Computed values

| Crystal | Space group | Theory | Result |
|---|---|---|---|
| Hf4C2AsSe | P-6m2 | DFT (PBEsol) | conventional cell volume (8 atoms) 123.3 Å³; volume per atom 15.41 Å³ |
| cubic PbTiO3 | Pm-3m | WC | conventional cell volume (5 atoms) 60.40 Å³; volume per atom 12.08 Å³ |